Simulation summary

We ran optB88-vdW on Ag2ZnSnS4 (I-42m) and found that its cell volume V (Z = 2) is 373.6 Å³.
When PbCd3S4 (No. 121) is calculated with DFT-LDA, the cell volume V (16 atoms) is 414.7 Å³.
We ran SCAN+rVV10 on Al2TeSBr2 (No. 2) and found that its cell volume V is 354.7 Å³ and its number of atoms in the cell is 12.
When ZnSe (Fm-3m) is calculated with HISS, the cell volume V (8 atoms) is 149.8 Å³.
We ran r2SCAN+rVV10 on K2AgNbS4 (No. 70) and found that its cell volume V (Z = 8) is 1724 Å³ and its volume per atom is 26.94 Å³.
When La2Pd6Ga (R-3m) is calculated with DFT (r2SCAN), the cell volume V (hexagonal axes) is 515.2 Å³ and the number of atoms in the cell is 27.
When zirconium tetrachloride (No. 13) is calculated with DFT-LDA, the cell volume V (Z = 2) is 248.0 Å³ and the volume per atom is 24.80 Å³.
We ran DFT (r2SCAN) on La2O2(O2) (No. 71) and found that its cell volume V is 198.2 Å³, its number of atoms in the cell is 12 and its volume per atom is 16.52 Å³.
When Ga3AlSbAs3 (Amm2) is calculated with PET-MAD-S 1.6 (machine-learned potential), the cell volume V is 388.5 Å³, the number of formula units Z is 2 and the volume per atom is 24.28 Å³.
We ran DFT (r2SCAN) on La3Ga (No. 11) and found that its cell volume V (Z = 2) is 245.8 Å³.
When silicon monotelluride (No. 166) is calculated with r2SCAN+rVV10, the cell volume V (hexagonal axes) is 309.0 Å³, the number of formula units Z is 6 and the volume per atom is 25.75 Å³.
When Sr2Mn3As2O2 (No. 139) is calculated with DFT (r2SCAN), the cell volume V is 318.2 Å³ and the number of formula units Z is 2.
When Ba2Al2Se5 (No. 41) is calculated with DFT (r2SCAN), the cell volume V is 1117 Å³ and the number of atoms in the cell is 36.
When TaPd (P4/mmm) is calculated with DFT (r2SCAN), the cell volume V (2 atoms) is 32.08 Å³.
We ran DFT (PBEsol) on CsKNaSb (P-3m1) and found that its cell volume V (Z = 2) is 322.3 Å³ and its volume per atom is 40.28 Å³.
We ran MACE-MPA-0 (machine-learned potential) on Hf2CP (No. 166) and found that its cell volume V (hexagonal axes, 12 atoms) is 180.3 Å³ and its volume per atom is 15.03 Å³.